Simulation summary

SrLa2ZnO5 [P4/mbm] / DFT-r2SCAN / unit cell volume (Z = 2) 271.6 Å³ / volume per atom 15.09 Å³
Mg2Ga2Se5 [P-3m1] / r2SCAN+D4 / unit cell volume (9 atoms) 208.4 Å³ / volume per atom 23.15 Å³
NbZn2Si [P4/mmm] / rMS-RPBEl / unit cell volume (Z = 1) 58.47 Å³ / volume per atom 14.62 Å³
In2GaPAs2 [P3m1] / PET-OMat-S (machine-learned potential) / unit cell volume 159.7 Å³ / number of formula units Z 1 / volume per atom 26.62 Å³
GeO2 [C2/m] / DFT-r2SCAN / unit cell volume 1549 Å³ / number of formula units Z 24
CdNS3 [R-3] / HSE06+D3(BJ) / unit cell volume (hexagonal axes) 525.4 Å³ / number of atoms in the cell 30
Zr4O2SbS [P-6m2] / TM / unit cell volume (Z = 1) 127.9 Å³ / volume per atom 15.99 Å³
Gd3O4 [P-3m1] / DFT-r2SCAN / unit cell volume (Z = 11) 1179 Å³
Rb2NaInF6 [Fm-3m] / PET-OMat-S (machine-learned potential) / unit cell volume (Z = 4) 692.4 Å³
VIn2AlO6 [R3] / CHGNet 0.3.0 (machine-learned potential) / unit cell volume (hexagonal axes) 335.4 Å³ / number of atoms in the cell 30
Ti3Mo3PtAl [R3] / EAM (force field) / unit cell volume (hexagonal axes, Z = 3) 403.9 Å³ / volume per atom 16.83 Å³
Li6BiTaO8 [P2] / DFT-HSE06 / unit cell volume (Z = 1) 156.5 Å³